Simulation summary

Compound & Space group & Case & Method & Result \\
\hline
Ti$_4$AgTe$_8$ & F-43m, no. 216 & - & r2SCAN+rVV10 & nearest neighbours (Ag–Te) 2.67 Å; nearest neighbours (Ti–Te) 2.76 Å \\
Cs2MnZrS4 & Fddd & - & r2SCAN+rVV10 & distance to the next valence band of its spin 0.00 eV \\
Ir$_5$B$_4$ & P6$_3$/mmc, no. 194 & - & r2SCAN & mean phonon frequency (Ir) 145 cm-1; mean phonon frequency (B) 449 cm-1 \\
VCrP & P-62m & - & r2SCAN & formation energy -0.64 eV/atom \\
RhBiTe & P2$_1$3, no. 198 & - & r2SCAN & elastic constant (C11) 204 GPa; elastic constant (C12) 52.3 GPa; elastic constant (C44) 50.6 GPa \\
α-Zr$_5$Si$_4$ & - & dilute Ge impurity & r2SCAN & heat of solution of Ge -1.19 eV; heat of solution of Ge at saturation -0.02 eV; change of volume by one atom of Ge 1.6 Å³ \\
TcMnO$_3$ & R3c, no. 161 & - & HSE06 & volume 10.9 Å³/atom \\
Hf$_5$Sc$_2$Na$_2$N$_8$ & P-3m1, no. 164 & - & r2SCAN & formation energy -1.78 eV/atom \\